DFT results

Task: estimate the AM05 result for Sn3Pb5 (space group R3m).
Answer: volume of the unit cell (hexagonal axes) 959.7 Å³ and number of formula units Z 3

Task: estimate the RPBE result for CsLiSO4 (space group Pnma).
Answer: volume of the unit cell (Z = 4) 518.0 Å³

Q: What does DFT-PBEsol give for ScNbCo2Sn2 (space group R3m)?
A: The volume of the unit cell (hexagonal axes) is 324.2 Å³, the number of formula units Z is 3 and the volume per atom is 18.01 Å³.

Task: estimate the DFT (r2SCAN) result for K16Na16SnO3(TeO3)15 (space group P3).
Answer: volume of the unit cell (Z = 1) 1699 Å³

Q: What does r2SCAN+rVV10 give for Cd3Ag (space group P-6m2)?
A: The volume of the unit cell is 78.32 Å³, the number of atoms in the cell is 4 and the volume per atom is 19.58 Å³.

Task: estimate the r2SCAN+rVV10 result for ZnPtS2 (space group P-4m2).
Answer: volume of the unit cell (80 atoms) 1506 Å³

Q: What does DFT-PBEsol give for MgPb2SnTe3S (space group Pm)?
A: The volume of the unit cell (Z = 1) is 234.5 Å³.

Task: estimate the DFT (r2SCAN) result for Cd3MgTe3Se (space group Pm).
Answer: volume of the unit cell 265.7 Å³ and number of formula units Z 1

Q: What does DFT-PBEsol give for Sr2NBr (space group R-3m)?
A: The volume of the unit cell (hexagonal axes, Z = 3) is 286.5 Å³.

Task: estimate the DFT (r2SCAN) result for V2CS (space group R-3m).
Answer: volume of the unit cell (hexagonal axes, 12 atoms) 137.3 Å³

Task: estimate the DFT-PBEsol result for Cd2SrTeO6 (space group R-3).
Answer: volume of the unit cell (hexagonal axes) 415.6 Å³ and number of atoms in the cell 30

Q: What does DFT-PBEsol give for Zn3PbS3Te (space group R3m)?
A: The volume of the unit cell (hexagonal axes, 24 atoms) is 567.1 Å³.

Q: What does DFT (LDA) give for AlY2Mg (space group Immm)?
A: The volume of the unit cell is 188.3 Å³, the number of formula units Z is 2 and the volume per atom is 23.53 Å³.

Task: estimate the r2SCAN+rVV10 result for C13H15NO2 (space group P-1).
Answer: volume of the unit cell 526.4 Å³ and number of formula units Z 2

Task: estimate the MACE-MPA-0+D3(BJ) (machine-learned potential) result for SiSSe (space group P3m1).
Answer: volume of the unit cell (Z = 1) 58.48 Å³ and volume per atom 19.49 Å³

Task: estimate the r2SCAN+U result for TiMnCu2O6 (space group P21/m).
Answer: volume of the unit cell 417.6 Å³, number of formula units Z 4 and volume per atom 10.44 Å³

Q: What does DFT (r2SCAN) give for Cs2PtH6 (space group Fm-3m)?
A: The volume of the unit cell (Z = 4) is 722.0 Å³.

Task: estimate the DFT (r2SCAN) result for ScBe4Te6 (space group P-3m1).
Answer: volume of the unit cell (Z = 1) 272.5 Å³

Q: What does SevenNet-0 (machine-learned potential) give for B2 RuZr (space group Pm-3m)?
A: The volume of the unit cell is 35.37 Å³ and the number of formula units Z is 1.

Q: What does r2SCAN+rVV10 give for Fe3Co2Ni (space group P-3m1)?
A: The volume of the unit cell (Z = 1) is 68.04 Å³.

Q: What does r2SCAN+rVV10 give for Ba2SrTe3 (space group P-3m1)?
A: The volume of the unit cell (Z = 1) is 246.3 Å³.

Task: estimate the DFT-PBEsol result for Co4HfZrV4 (space group Cmmm).
Answer: volume of the unit cell 283.7 Å³ and number of atoms in the cell 20

Task: estimate the DFT (r2SCAN) result for ZrPbIn2O6 (space group R3).
Answer: volume of the unit cell (hexagonal axes) 415.8 Å³ and number of atoms in the cell 30

Q: What does PET-OMat-S (machine-learned potential) give for ZrTiGe2Si2 (space group C2)?
A: The volume of the unit cell is 197.5 Å³ and the number of atoms in the cell is 12.